First-principles data

## F4̄3m GaAs(100) covered by Pm3̄m SrTiO₃(100), lattice match 2
r2SCAN+rVV10 with HSE06 band edges results
remark: this method missed its lab check
valence-band edge of SrTiO₃ above that of GaAs: -2.67 eV
conduction-band edge of SrTiO₃ above that of GaAs: -0.64 eV
experiment: the interface of GaAs with SrTiO3: conduction band offset = 0.6 eV (in size, film, MBE oxide, XPS); the interface of SrTiO3 with GaAs: valence band offset = 2.5 eV (in size, (001) face, SrTiO3 on GaAs(001), photoemission)